Simulation summary

r2SCAN meta-GGA gives the (001) Zr₆ON₂ surface [Pnnm, No. 58] (top layer a half layer of Zr₂O, then Zr₂N) a surface formation energy of 2.04 J m-2.

HSE06 hybrid DFT gives the (110) Au₃Pd₄ surface [Immm, No. 71] (11.4 Å thick) (remark: doubtful: it includes the strain energy of another functional's geometry) a surface formation energy of 1.16 J m-2.

r2SCAN meta-GGA gives the (111) Cu₃YO₄ surface [Pm-3n, No. 223] a surface formation energy of 1.10 J m-2.

WC predicts that the (001) PdSbF₆ surface [Fm-3m, No. 225] (8.3 Å thick) (remark: doubtful: this method may have relaxed the cell to another structure than the given one) has a surface formation energy of 0.28 J m-2.

r2SCAN meta-GGA predicts that the (100) Ta₂AlO₆ surface [P4₂/mnm, No. 136] has a surface formation energy of 1.23 J m-2.

r2SCAN meta-GGA predicts that the (001) In₂Mn₂Ge surface [P-3m1, No. 164] has a surface formation energy of 0.77 J m-2.

r2SCAN+rVV10 gives the (101) WRb₂S₄ surface [Pnma, No. 62] (top layer 2 S, then Rb) a surface formation energy of 0.28 J m-2.

r2SCAN+rVV10 gives the (10-12) SnAgLa₃S₇ surface [P6₃, No. 173] a surface formation energy of 0.82 J m-2.

r2SCAN meta-GGA predicts that the (111) TiLa₂CaO₆ surface [P2₁/c, No. 14] (top layer O, then O and 2 O) has a surface formation energy of 0.98 J m-2.

r2SCAN+rVV10 gives the (100) SnSr₂S₄ surface [Ama2, No. 40] a surface formation energy of 0.59 J m-2.

r2SCAN+rVV10 predicts that the (010) clinopyroxene ZnSiO₃ surface has a surface formation energy of 1.01 J m-2.

r2SCAN meta-GGA gives the (001) surface of MnSi2 [C2/m] (no spin) a surface formation energy of 1.87 J m-2.

r2SCAN meta-GGA predicts that the (001) surface of Co2Al9 [P21/c] (no spin) has a surface formation energy of 1.61 J m-2.

r2SCAN+rVV10 gives the (21-31) Te₃Se₃ surface [R3, No. 146] a surface formation energy of 0.29 J m-2.

r2SCAN meta-GGA predicts that the (10-12) Ti₂Sc₃Ge₃ surface [P6₃/mcm, No. 193] has a surface formation energy of 1.63 J m-2.

r2SCAN meta-GGA predicts that the (100) ordered Sr₀.₇₅Ca₀.₂₅TiO₃ surface [P4/mmm, No. 123] has a surface formation energy of 1.22 J m-2.

r2SCAN meta-GGA predicts that the (101) Ta₃TiSi₂ surface [Fmm2, No. 42] has a surface formation energy of 2.64 J m-2.

r2SCAN meta-GGA predicts that the (103) defect chalcopyrite Ga₂CdTe₄ surface [I-4, No. 82] has a surface formation energy of 0.38 J m-2.

r2SCAN meta-GGA gives the (410) MoVAlO₇ surface [Pnma, No. 62] (top layer O, then O and 2 O) a surface formation energy of 0.54 J m-2.

r2SCAN meta-GGA gives the (001) Wadsley–Roth WNb₁₂O₃₃ surface (top layer a half layer of O, then O and Nb) a surface formation energy of 1.33 J m-2.

BEEF-vdW predicts that the (0001) surface of Cu2Sn3 [R-3c] (7.9 Å film) (remark: doubtful: it includes the strain energy of another functional's geometry) has a surface formation energy of 0.78 J m-2.

r2SCAN+rVV10 predicts that the (1-20) Sn₁₅TiH₆₄ surface [P1, No. 1] has a surface formation energy of 0.08 J m-2.

r2SCAN meta-GGA predicts that the (10-10) GaFe₃Si₂ surface [P6/mmm, No. 191] has a surface formation energy of 1.83 J m-2.

r2SCAN meta-GGA gives the (010) surface of NiGeSb [P21/c] (no spin) a surface formation energy of 0.89 J m-2.

r2SCAN meta-GGA gives the (210) A15 Ta₃Sb surface a surface formation energy of 2.27 J m-2.

r2SCAN meta-GGA predicts that the (114) RhB surface [I4₁md, No. 109] has a surface formation energy of 1.71 J m-2.

r2SCAN meta-GGA gives the (100) MoNb₂B₂ surface [P4/mbm, No. 127] a surface formation energy of 3.65 J m-2.

PET-OMAD-S (machine-learned potential) predicts that the (001) Zr₃Mg surface [Pmmn, No. 59] (11.0 Å thick) has a surface formation energy of 1.41 J m-2.

r2SCAN+rVV10 predicts that the (111) NiNbAs surface [Pnma, No. 62] (NM calculation) has a surface formation energy of 1.99 J m-2.

r2SCAN meta-GGA gives the (10-1) Zr₃GaFe₂Mn₂Y₄Ca₄O₂₄ surface [Cc, No. 9] a surface formation energy of 1.62 J m-2.

DFT (PBEsol) predicts that the (100) FeNb₄P surface [P4/mcc, No. 124] (NM calculation) has a surface formation energy of 2.28 J m-2.

DFT (PBEsol) predicts that the (11-20) Au₃Pt surface [R-3m, No. 166] (8.5 Å thick) has a surface formation energy of 1.50 J m-2.